First-principles data

When Al<sub>3</sub>In<sub>2</sub>Sc<sub>3</sub>N<sub>8</sub> in Cm is calculated with PBE, the volume of the conventional unit cell is 347.9 Å³ and the number of atoms in the cell is 32.
We ran r2SCAN+rVV10 on Na2SiC2O4F6 in P-3m1 and found that its volume of the conventional unit cell (15 atoms) is 252.8 Å³.
We ran revPBE on rhombohedral Zn<sub>2</sub>GeO<sub>4</sub> and found that its volume of the conventional unit cell (hexagonal axes) is 1789 Å³ and its number of atoms in the cell is 126.
When Ta<sub>16</sub>Al<sub>7</sub>ScO<sub>48</sub> in Fmmm is calculated with r2SCAN, the volume of the conventional unit cell is 3125 Å³ and the number of atoms in the cell is 288.
When SnNiAuIn in P3m1 is calculated with PET-OMat-S (machine-learned potential), the volume of the conventional unit cell is 80.69 Å³ and the number of formula units Z is 1.
When V<sub>5</sub>TaC<sub>3</sub> in C2/m is calculated with r2SCAN, the volume of the conventional unit cell is 416.9 Å³ and the number of atoms in the cell is 36.
We ran r2SCAN on TiCs<sub>2</sub>Se<sub>3</sub> in Cmcm and found that its volume of the conventional unit cell is 849.1 Å³, its number of atoms in the cell is 24 and its volume per atom is 35.38 Å³.
When Co<sub>4</sub>Ir<sub>5</sub> in I4/mmm is calculated with PET-OMat-S (machine-learned potential) (remark: not the ground state), the volume of the conventional unit cell (18 atoms) is 234.6 Å³ and the volume per atom is 13.03 Å³.
We ran PET-MAD-S 1.6 (machine-learned potential) on rock-salt BaS in Fm-3m and found that its volume of the conventional unit cell is 264.6 Å³ and its number of atoms in the cell is 8.
When HgBr in I4/mmm is calculated with r2SCAN+D3(BJ), the volume of the conventional unit cell (8 atoms) is 243.5 Å³.
We ran r2SCAN on Mn<sub>2</sub>YC<sub>2</sub> in Fddd and found that its volume of the conventional unit cell is 476.8 Å³ and its number of atoms in the cell is 40.
We ran r2SCAN on K2NiP2 in Cmcm and found that its volume of the conventional unit cell is 488.0 Å³ and its number of formula units Z is 4.
When CuPdMg<sub>4</sub>La<sub>2</sub> in Amm2 is calculated with r2SCAN, the volume of the conventional unit cell is 377.9 Å³, the number of formula units Z is 2 and the volume per atom is 23.62 Å³.
We ran r2SCAN on NaCl-type ThP and found that its volume of the conventional unit cell is 202.0 Å³, its number of atoms in the cell is 8 and its volume per atom is 25.25 Å³.
When tetragonal HfSrO<sub>3</sub> in I4/mcm is calculated with PBEsol+U, the volume of the conventional unit cell (Z = 4) is 268.7 Å³.
When NbZrSr<sub>2</sub>O<sub>6</sub> in I4/m is calculated with LDA, the volume of the conventional unit cell (20 atoms) is 261.0 Å³.
When Ta<sub>6</sub>C<sub>3</sub>N in R3 is calculated with r2SCAN, the volume of the conventional unit cell (hexagonal axes, 30 atoms) is 379.6 Å³.
We ran PET-MAD-S 1.6 (machine-learned potential) on SnSi<sub>2</sub> in P-3m1 and found that its volume of the conventional unit cell (Z = 2) is 148.8 Å³.
When Au<sub>3</sub>Ni<sub>4</sub>Cr in I4/mmm is calculated with r2SCAN (remark: doubtful), the volume of the conventional unit cell is 218.3 Å³ and the number of formula units Z is 2.
When ZnRb<sub>2</sub>F<sub>6</sub> in Fm-3m is calculated with r2SCAN, the volume of the conventional unit cell (Z = 4) is 608.0 Å³.
We ran RPBE on RuTiBa<sub>2</sub>O<sub>6</sub> in Fm-3m and found that its volume of the conventional unit cell (40 atoms) is 536.7 Å³.
We ran r2SCAN+U+rVV10 on Tl23Cu7AuTcBr48 in P-1 and found that its volume of the conventional unit cell (Z = 1) is 2402 Å³.
When Mn<sub>3</sub>VTiZr in P-3m1 is calculated with r2SCAN, the volume of the conventional unit cell (12 atoms) is 183.1 Å³.
When BiCaBaF in P4/nmm is calculated with PBEsol, the volume of the conventional unit cell is 237.2 Å³, the number of atoms in the cell is 8 and the volume per atom is 29.66 Å³.